First-principles data

Hf2Zr8MnSb5 [I422] by r2SCAN meta-GGA -> mean Bader charge (Hf) 0.76 e, mean Bader charge (Zr) 1.01 e, mean Bader charge (Mn) -1.00 e, mean Bader charge (Sb) -1.71 e
Sr2ZrO4 [Pbam] by r2SCAN meta-GGA -> mean Bader charge (Sr) 1.57 e, mean Bader charge (Zr) 2.62 e, mean Bader charge (O) -1.44 e
Mg8Rh2Cu [C2/m] by r2SCAN meta-GGA -> mean Bader charge (Mg) 1.42 e, mean Bader charge (Rh) -4.23 e, mean Bader charge (Cu) -2.94 e
C5H5N9O6 [P-1] by r2SCAN+rVV10 -> mean Bader charge (C) 0.76 e, mean Bader charge (H) 0.44 e, mean Bader charge (O) -0.48 e, mean Bader charge (N) -0.35 e
Ba3Ag4Al2 [C2/m] by r2SCAN meta-GGA -> mean Bader charge (Ba) 1.21 e, mean Bader charge (Ag) -1.13 e, mean Bader charge (Al) 0.45 e
Ca19In8N7 [Fm-3m] by r2SCAN meta-GGA -> mean Bader charge (Ca) 1.35 e, mean Bader charge (In) -1.41 e, mean Bader charge (N) -2.05 e
LaAuGa2Al [Imm2] by r2SCAN meta-GGA -> mean Bader charge (La) 1.51 e, mean Bader charge (Au) -2.03 e, mean Bader charge (Ga) -0.37 e, mean Bader charge (Al) 1.26 e
Ti3Mo2Au [P4/mmm] by r2SCAN meta-GGA -> mean Bader charge (Ti) 1.19 e, mean Bader charge (Mo) -1.09 e, mean Bader charge (Au) -1.38 e